Calculated properties

Calculations on Y2Al5C5 [#160] with r2SCAN yield a formation enthalpy of -0.4 eV/atom.

With AM05, we obtain for CdIrSi3 [#107] a formation enthalpy of -0.2 eV/atom.